SnScBiO5 (P2_1/c) by r2SCAN+rVV10 => cell volume (Z = 4) 409.3 Å³
CuPt-type AgPd by vdW-DF-cx => cell volume (hexagonal axes, Z = 3) 93.30 Å³
AuNaI6 (P-1) by DFT (PBEsol) => cell volume (8 atoms) 330.1 Å³
Pb3Cd4S6Se (R3m) by DFT (PBEsol) => cell volume (hexagonal axes, 42 atoms) 1208 Å³
MoSr2H2 (Fmmm) by HISS (remark: doubtful) => cell volume (20 atoms) 500.0 Å³, volume per atom 25.00 Å³
β-HgS (F-43m) by optPBE-vdW => cell volume (8 atoms) 219.6 Å³
3R-RhCuO2 by vdW-DF-cx => cell volume (hexagonal axes) 140.3 Å³, number of atoms in the cell 12
B2 AlIr by r2SCAN meta-GGA => cell volume 26.83 Å³, number of atoms in the cell 2
ZnMgO2 (Cm) by WC => cell volume 95.79 Å³, number of formula units Z 2
MgLa2TiO6 (R-3) by revPBE => cell volume (hexagonal axes) 381.7 Å³, number of atoms in the cell 30
NaAgCdSe2 (P3m1) by AM05 => cell volume (Z = 1) 117.2 Å³
SnCaAg2Cl6 (R3) by r2SCAN meta-GGA => cell volume (hexagonal axes, 30 atoms) 796.7 Å³